Simulation summary

Formula & Symmetry & Method & Remark & Result \\
\hline
RbNa2TmF6 & R3 & DFT (r2SCAN) & - & unit cell volume (hexagonal axes, 30 atoms) 483.6 Å³; volume per atom 16.12 Å³ \\
SrCuBi & P63/mmc & r2SCAN+rVV10 & - & unit cell volume 162.8 Å³; number of atoms in the cell 6 \\
Hf$_{2}$WRu & P4/mmm & rSCAN & - & unit cell volume 69.79 Å³; number of atoms in the cell 4 \\
Zr6RhGe2 & P-62m & DFT (r2SCAN) & - & unit cell volume 181.2 Å³; number of formula units Z 1; volume per atom 20.13 Å³ \\
ordered TlCd$_{0.5}$Zn$_{0.5}$F$_{3}$ & Fm$\bar{3}$m & hybrid DFT (HSE06) & - & unit cell volume (40 atoms) 638.1 Å³ \\
Rb$_{3}$PoF & Pm$\bar{3}$m & hybrid DFT (HSE06) & - & unit cell volume 177.8 Å³; number of formula units Z 1 \\
Y$_{2}$ScInN$_{4}$ & Cmmm & PET-OMAD-S (machine-learned potential) & - & unit cell volume 210.5 Å³; number of formula units Z 2; volume per atom 13.16 Å³ \\
CaLu$_{3}$AlSiO$_{9}$ & P2$_{1}$/c & DFT (r2SCAN) & - & unit cell volume 778.8 Å³; number of atoms in the cell 60 \\
In$_{4}$Al$_{2}$PAs$_{5}$ & P3m1 & r2SCAN+rVV10 & - & unit cell volume (Z = 1) 309.6 Å³; volume per atom 25.80 Å³ \\
YMgNi & Cmcm & DFT (r2SCAN) & - & unit cell volume (12 atoms) 254.8 Å³; volume per atom 21.23 Å³ \\
Cs$_{4}$MgBi$_{2}$ & R$\bar{3}$m & DFT (r2SCAN) & - & unit cell volume (hexagonal axes) 1252 Å³; number of atoms in the cell 21 \\
YScGa$_{2}$N$_{4}$ & I$\bar{4}$m2 & DFT (r2SCAN) & - & unit cell volume (Z = 2) 184.8 Å³ \\
Na$_{3}$Ce$_{2}$PaS$_{6}$ & C2/m & DFT (r2SCAN) & - & unit cell volume (Z = 2) 587.0 Å³ \\
LuZnFeO$_{4}$ & R3m & PET-OMat-S (machine-learned potential) & - & unit cell volume (hexagonal axes, Z = 3) 262.1 Å³ \\
CdSb & Pbca & vdW-DF-C09 & - & unit cell volume (Z = 8) 460.4 Å³ \\
stannite Ag$_{2}$CdGeSe$_{4}$ & - & MS0 & - & unit cell volume (Z = 2) 422.7 Å³ \\
Sn$_{2}$Sb$_{2}$Te$_{3}$S$_{2}$ & Cm & DFT (r2SCAN) & - & unit cell volume (18 atoms) 572.7 Å³; volume per atom 31.82 Å³ \\
ordered HgS$_{0.4}$Te$_{0.6}$ & I$\bar{4}$m2 & SG4 & - & unit cell volume 615.2 Å³; number of atoms in the cell 20 \\
Zr$_{2}$Ti$_{2}$BiSb & I4mm & DFT-LDA & - & unit cell volume (Z = 2) 239.3 Å³ \\
Nb$_{5}$CuSn$_{3}$ & P6$_{3}$/mcm & DFT (r2SCAN) & - & unit cell volume (Z = 2) 330.1 Å³ \\
KNaS & P6$_{3}$/mmc & WC & - & unit cell volume (6 atoms) 149.7 Å³ \\
AgCuSn & I4/mmm & DFT (r2SCAN) & - & unit cell volume 221.1 Å³; number of formula units Z 4 \\
lithium perchlorate & Pnma & DFT (r2SCAN) & - & unit cell volume (24 atoms) 284.4 Å³ \\
Rb$_{2}$AgCuF$_{6}$ & Fm$\bar{3}$m & r2SCAN+U & - & unit cell volume 607.2 Å³; number of formula units Z 4 \\
RuPd$_{2}$NiSi$_{8}$ & Cm & DFT (PBEsol) & - & unit cell volume 354.4 Å³; number of atoms in the cell 24; volume per atom 14.77 Å³ \\
BeCd$_{3}$S$_{2}$Se$_{2}$ & P3m1 & DFT (PBEsol) & - & unit cell volume 189.0 Å³; number of atoms in the cell 8 \\
tantalum monoarsenide & P$\bar{6}$m2 & DFT (r2SCAN) & - & unit cell volume (Z = 1) 34.74 Å³ \\
Rb2PdH3 & Immm & r2SCAN+rVV10 & - & unit cell volume 221.5 Å³; number of atoms in the cell 12 \\
MgBe & Pmma & DFT (PBEsol) & - & unit cell volume (Z = 2) 58.50 Å³; volume per atom 14.62 Å³ \\
MnFeNi$_{4}$Cu$_{2}$N$_{2}$ & I4/mmm & MACE-MPA-0 (machine-learned potential) & not the ground state & unit cell volume (Z = 2) 216.3 Å³ \\
Sn$_{3}$SSe$_{2}$ & P$\bar{3}$m1 & DFT (PBEsol) & - & unit cell volume (6 atoms) 152.1 Å³ \\
ThBi$_{3}$Te & P4/nmm & vdW-DF-cx & - & unit cell volume (10 atoms) 318.0 Å³ \\